Computed values

B8 Cr3 V1 (space group P6/mmm) by PBEsol+DMFT -> Sommerfeld coefficient γ 56.27 mJ/(mol K²)
P5 Sc4 V1 (space group Immm) by PBEsol+DMFT -> Sommerfeld coefficient γ 39.90 mJ/(mol K²)
SmCoGe (space group P4/nmm) by PBEsol+DMFT -> Sommerfeld coefficient γ 10.206 mJ/(mol K²)
Al1 Ni4 W1 (space group F4̄3m), lattice parameters set to WMn₄Al values by PBEsol+DMFT -> Sommerfeld coefficient γ 22.224 mJ/(mol K²)
V2CPb (space group P63/mmc) by PBEsol+DMFT -> Sommerfeld coefficient γ 6.580 mJ/(mol K²)
Co2 Ga2 Ge1 (space group P3̄m1), ε_biax = -2% in the (0001) plane by PBEsol+DMFT -> Sommerfeld coefficient γ 8.800 mJ/(mol K²)
Ti2InAl (space group P4/mmm), -0.8% biaxial strain in the (100) plane by PBEsol+DMFT -> Sommerfeld coefficient γ 11.368 mJ/(mol K²)
Co1 Ge2 Ni3 (space group P4mm) by PBEsol+DMFT -> Sommerfeld coefficient γ 12.144 mJ/(mol K²)
Al8 Co2 Fe1 (space group Immm), (001) facet, 5.3 Å thick film by PBEsol+DMFT (remark: not the ground state) -> Sommerfeld coefficient γ 19.06 mJ/(mol K²)
Al1 Rh3 (space group P4/mbm) by PBEsol+DMFT -> Sommerfeld coefficient γ 7.848 mJ/(mol K²)
Co1 Ir3 (space group I4/mmm) by PBEsol+DMFT -> Sommerfeld coefficient γ 15.408 mJ/(mol K²)
L12 Ni₃Co (space group Pm3̄m) by PBEsol+DMFT -> Sommerfeld coefficient γ 113.04 mJ/(mol K²)